Simulation summary

Within HSE06, the (101) surface of Sr3Cu2Sc2O5S2 in I4/mmm (ending in ScO over O, from the bulk band edges) is found to have a CBM depth below vacuum of 1.42 eV.
A sheet of ScCl3 was studied in r2SCAN, where its CBM depth below vacuum equals 4.18 eV.